DFT results

Mg3(SO4)2(OH)2 (space group P4_32_12) was studied in r2SCAN shifted to the HSE06 gap, where its ordinary refractive index at 589 nm equals 1.58 and its n (E ∥ c, λ = 589 nm) equals 1.56. Within r2SCAN+rVV10, amorphous Sn57Ga20In17Zn6 oxide (remark: a learned potential made the glass) is found to have a density ρ of 6.441 g/cm^3, a tensile modulus of 135.374 GPa, an average number of nearest neighbors per cation of 5.579, an avg. bond length of 2.055 angstrom and a formation energy of -1.803 eV atom⁻¹. Within MACE-MPA-0 (machine-learned potential), V4AgTe8 (space group F-43m) is found to have a mean atomic volume of 26.5 Å³ per atom. Cs2WOF5 (space group I4mm) was studied in r2SCAN+U, where its n(Cs 5p) per atom summed over filled states equals 6.0, its mean energy of the filled cesium 5p states measured from the valence band edge equals -7.50 eV, its n(W 5d) per atom summed over filled states equals 3.1, its mean energy of the filled tungsten 5d states measured from the valence band edge equals -4.85 eV, its n(O 2p) per atom summed over filled states equals 4.7 and its mean energy of the filled oxygen 2p states measured from the valence band edge equals -3.49 eV. Within r²SCAN, Sc5Mg2RuIr2 (space group P4/mbm) is found to have an absolute value of the nuclear quadrupole coupling constant of ruthenium of 152 MHz and a maximum ruthenium nuclear quadrupole resonance (NQR) frequency of 45.5 MHz. Within PBEsol, NbTiN2 (space group Pmc2_1) is found to have a N(E) within ~0.2 eV of E_F of 0.596 states/eV per atom, a Voigt–Reuss–Hill shear modulus of 186.6 GPa, an E_VRH of 463.8 GPa, a Poisson's ratio (Voigt–Reuss–Hill average) of 0.243, an aggregate compressional wave velocity V_P of 8.895 km/s and a polycrystalline shear wave velocity of 5.182 km/s. Within PBEsol+SOC, L12 TiPt3 is found to have a T_c (μ* = 0.10) of 0.00 K and a T_c (μ* = 0.16) of 0.00 K. a-Zr0.74Si0.26O2 was studied in r2SCAN+rVV10 (remark: a learned potential made the glass; this method failed its lab check; its conductivities tend to be low), where its κ_AF(100 K) equals 0.443 W/m·K, its κ_AF(150 K) equals 0.617 W/m·K, its κ_AF(200 K) equals 0.739 W/m·K, its κ_AF(250 K) equals 0.826 W/m·K, its κ_AF(400 K) equals 0.967 W/m·K and its κ_AF(500 K) equals 1.01 W/m·K. Ca3MnBr2Cl6 (space group C2/m) was studied in r2SCAN+U+rVV10, where its E_VBM − E_VBM(opposite spin) equals 0.47 eV and its absolute difference between majority- and minority-spin CBM energies equals 0.01 eV. ScNb2Pt9 (space group P4/mmm) was studied in r²SCAN, where its ρ × λ (worst axis) equals 57.3 ×10⁻¹⁶ Ω m². Within HSE06, RbNaAg2Cl4 (space group I222) is found to have a computed E_gap of 2.84 eV. Within r²SCAN, Cu4AgAl5 (space group P4/mmm) (remark: doubtful: the cell's symmetry or starting geometry may have kept it from a lower structure) is found to have a cell length a of 2.817 angstrom, a lattice constant c of 17.31 angstrom, a shortest Cu–neighbor distance in the first coordination shell of 2.570 angstrom and a d_max from Cu to its first coordination shell of 2.817 angstrom.